First-principles data

r²SCAN predicts that Sc₂Sn₃ (space group Immm) has an energy of formation of -0.47 eV/atom.
r²SCAN predicts that Li₄Np₃Se₈V (space group R-3m) has an energy of formation of -1.59 eV/atom.
r²SCAN+rVV10 predicts that AlInSe₃ (space group P6₁) has an energy of formation of -0.85 eV/atom.
r²SCAN+rVV10 predicts that CaI₈Pb₃ (space group R-3m) has an energy of formation of -1.01 eV/atom.
r²SCAN predicts that Rb2AmP4O12 (space group I-4) has an energy of formation of -2.53 eV/atom.
BEEF-vdW predicts that Cl₃In (space group C2/m) has an energy of formation of -1.25 eV/atom. When Cl3In (C2/m) is measured, the formation enthalpy is -128.4 kcal/mol (298 K).
r²SCAN gives GaMg₂N₄Sb (space group Pc) an energy of formation of -0.57 eV/atom.
r²SCAN+rVV10 gives chalcopyrite CdP₂Sn an energy of formation of -0.16 eV/atom. As measured, it has a formation enthalpy of -89.8 kJ/mol.
r²SCAN+U+rVV10 predicts that perovskite O₃VY (space group Pnma) has an energy of formation of -3.30 eV/atom.
SevenNet-0 (machine-learned potential) predicts that Ca3SiO (space group Imma) has an energy of formation of -1.49 eV/atom.
HSE gives Al₃As₂Sb (space group Imm2) (remark: doubtful: it includes the strain energy of another functional's geometry) an energy of formation of -0.50 eV/atom.
r²SCAN gives Ir₄Mo₅Rh (space group P4/mmm) an energy of formation of -0.29 eV/atom.